Computed values

According to HSE, Ga4Al2N5P in R3, No. 146 has a computed widest gap in the density of states around E_F of 3.024 eV and a computed energy gap between occupied and unoccupied states of 3.024 eV.
At the r²SCAN level, YNiZn in Pmma, No. 51 shows a reflectivity for light of wavelength 450 nm of 55 %, a reflectivity for light of wavelength 550 nm of 56 %, a reflectivity for light of wavelength 633 nm of 59 % and a reflectivity for light of wavelength 650 nm of 60 %.
At the r²SCAN level, Cu2TiF8 in C2/m (remark: without LO-TO splitting) shows a maximum zone-center phonon frequency (no LO-TO splitting) of 633 cm-1.
At the r²SCAN level, LuBi3O6 in R-3, No. 148 shows an electron effective mass m* of 1.20 m_e.
According to r²SCAN, YV2Ir2 in I4/mmm, No. 139 has a second-order elastic constant C11 of 261 GPa, a second-order elastic constant C12 of 123 GPa, a second-order elastic constant C13 of 133 GPa, a second-order elastic constant C33 of 255 GPa, a second-order elastic constant C44 of 60.9 GPa and a second-order elastic constant C66 of 60.4 GPa.
According to r²SCAN+rVV10, Sb(0001) bonded to quartz-type SiO2(0001) (remark: this method failed a lab check: a work of adhesion's change between two substrates) has an interface separation energy of 0.190 J/m^2, an adhesion work (no more than twice the surface energy of the metal) of 0.189 J/m^2 and an angle of contact of 112 °.
At the DD-RSH-CAM level, substitutional lithium on the mercury site in mercury(II) hydroxide nitrate (Hg(NO3)(OH)) in P2_1/c, No. 14 shows a (+1/-1) level relative to the valence band maximum of 2.22 eV and a (+1/-1) level's depth below the conduction band minimum of 3.64 eV.
At the r²SCAN level, rubidium lanthanum tungstate (RbLaW2O8) in C2/m, No. 12 shows a 1D u_rms(Rb) at 298 K of 0.113 angstrom, a 1D u_rms(La) at 298 K of 0.078 angstrom, a 1D u_rms(W) at 298 K of 0.070 angstrom and a 1D u_rms(O) at 298 K of 0.096 angstrom.